{"formula": "Na2NpO4", "sg": "#61", "xc": "r²SCAN+U", "unit cell volume (28 atoms) [Å³]": 396.2}